DFT results

## BaCuScS₃ (Cmcm)
r²SCAN + spin-orbit coupling results
remark: The undoped crystal's own electrons and holes change the coefficient by 10 μV/K or more up to 10¹⁸ per cm³ at 900 K, and the second set's often at heavier doping and lower temperature too. Those values hang on the gap, and on giving electrons and holes the same relaxation time. r2SCAN usually makes a gap too narrow. HSE06 gives these bands a gap of 1.76 eV
undoped conductivity over relaxation time (600 K): 0.00015 ×10¹⁸ per Ω m s
undoped conductivity over relaxation time (900 K): 0.0091 ×10¹⁸ per Ω m s

## HfTiSe₄ (P2/m)
r²SCAN + spin-orbit coupling results
remark: The undoped crystal's own electrons and holes change the coefficient by 10 μV/K or more up to 10¹⁹ per cm³ at 300 K, up to 10²⁰ at 600 K and up to 10²⁰ at 900 K, and the second set's often at heavier doping and lower temperature too. Those values hang on the overlap, and on giving electrons and holes the same relaxation time. r2SCAN can close a real gap. HSE06 gives these bands a gap of 0.27 eV
undoped conductivity over relaxation time (300 K): 4.7 ×10¹⁸ per Ω m s
undoped conductivity over relaxation time (600 K): 9.9 ×10¹⁸ per Ω m s
undoped conductivity over relaxation time (900 K): 17 ×10¹⁸ per Ω m s

## MoP₂ (Cmc2₁)
HSE06 + spin-orbit coupling results
undoped conductivity over relaxation time (c, 300 K): 81 ×10¹⁸ per Ω m s
undoped conductivity over relaxation time (c, 600 K): 83 ×10¹⁸ per Ω m s
undoped conductivity over relaxation time (c, 900 K): 86 ×10¹⁸ per Ω m s

## CuP₂ (P2₁/c)
r²SCAN + spin-orbit coupling results
remark: The undoped crystal's own electrons and holes change the coefficient by 10 μV/K or more up to 10¹⁸ per cm³ at 900 K, and the second set's often at heavier doping and lower temperature too. Those values hang on the gap, and on giving electrons and holes the same relaxation time. r2SCAN usually makes a gap too narrow. HSE06 gives these bands a gap of 1.52 eV
undoped conductivity over relaxation time (600 K): 0.00093 ×10¹⁸ per Ω m s
undoped conductivity over relaxation time (900 K): 0.042 ×10¹⁸ per Ω m s

## TmPdAs (Pnma)
r²SCAN + spin-orbit coupling results
remark: The undoped crystal's own electrons and holes change the coefficient by 10 μV/K or more up to 10¹⁹ per cm³ at 300 K, up to 10²⁰ at 600 K and up to 10²⁰ at 900 K, and the second set's often at heavier doping and lower temperature too. Those values, of which some even have their sign reversed, hang on the gap, and on giving electrons and holes the same relaxation time. r2SCAN usually makes a gap too narrow. In the DFT code and without spin-orbit coupling, HSE06 gives these bands no gap
undoped conductivity over relaxation time (a, 300 K): 0.57 ×10¹⁸ per Ω m s
undoped conductivity over relaxation time (a, 600 K): 2.1 ×10¹⁸ per Ω m s
undoped conductivity over relaxation time (a, 900 K): 3.9 ×10¹⁸ per Ω m s
undoped conductivity over relaxation time (b, 300 K): 5.1 ×10¹⁸ per Ω m s
undoped conductivity over relaxation time (b, 600 K): 15 ×10¹⁸ per Ω m s
undoped conductivity over relaxation time (b, 900 K): 24 ×10¹⁸ per Ω m s

## Ag2SiSe3 (Cc)
r²SCAN + spin-orbit coupling results
undoped conductivity over relaxation time (900 K): 0.0010 ×10¹⁸ per Ω m s

## CaGaGe (P63/mmc)
HSE06 + spin-orbit coupling results
undoped conductivity over relaxation time (600 K): 110 ×10¹⁸ per Ω m s
undoped conductivity over relaxation time (900 K): 110 ×10¹⁸ per Ω m s

## Hg₃CdTe₄ (Pmn2₁)
r²SCAN + spin-orbit coupling results
remark: The undoped crystal's own electrons and holes change the coefficient by 10 μV/K or more up to 10¹⁹ per cm³ at 300 K, up to 10¹⁹ at 600 K and up to 10²⁰ at 900 K, and the second set's often at heavier doping and lower temperature too. Those values, of which some even have their sign reversed, hang on the gap, and on giving electrons and holes the same relaxation time. r2SCAN can close a real gap
undoped conductivity over relaxation time (c, 300 K): 0.42 ×10¹⁸ per Ω m s
undoped conductivity over relaxation time (c, 600 K): 1.3 ×10¹⁸ per Ω m s
undoped conductivity over relaxation time (c, 900 K): 2.5 ×10¹⁸ per Ω m s

## LiYGa4 (P-6m2)
HSE06 + spin-orbit coupling results
undoped conductivity over relaxation time (300 K): 72 ×10¹⁸ per Ω m s
undoped conductivity over relaxation time (600 K): 75 ×10¹⁸ per Ω m s
undoped conductivity over relaxation time (900 K): 79 ×10¹⁸ per Ω m s

## MoGe₂ (Pnma)
r²SCAN + spin-orbit coupling results
remark: The undoped crystal's own electrons and holes change the coefficient by 10 μV/K or more up to 10²¹ per cm³ at 300 K, up to 10²¹ at 600 K and up to 10²¹ at 900 K, and the second set's often at heavier doping and lower temperature too. Those values, of which some even have their sign reversed, hang on the overlap, and on giving electrons and holes the same relaxation time
undoped conductivity over relaxation time (300 K): 32 ×10¹⁸ per Ω m s
undoped conductivity over relaxation time (600 K): 35 ×10¹⁸ per Ω m s
undoped conductivity over relaxation time (900 K): 39 ×10¹⁸ per Ω m s

## Ba₅Sb₄ (Cmce)
r²SCAN + spin-orbit coupling results
remark: The undoped crystal's own electrons and holes change the coefficient by 10 μV/K or more up to 10¹⁹ per cm³ at 600 K and up to 10²⁰ at 900 K, and the second set's often at heavier doping and lower temperature too. Those values hang on the gap, and on giving electrons and holes the same relaxation time. r2SCAN usually makes a gap too narrow. HSE06 gives these bands a gap of 0.69 eV
undoped conductivity over relaxation time (c, 300 K): 0.0012 ×10¹⁸ per Ω m s
undoped conductivity over relaxation time (c, 600 K): 0.25 ×10¹⁸ per Ω m s
undoped conductivity over relaxation time (c, 900 K): 1.5 ×10¹⁸ per Ω m s

## SrGa₂Te₄ (Cccm)
HSE06 + spin-orbit coupling results
undoped conductivity over relaxation time (600 K): 0.00089 ×10¹⁸ per Ω m s
undoped conductivity over relaxation time (900 K): 0.026 ×10¹⁸ per Ω m s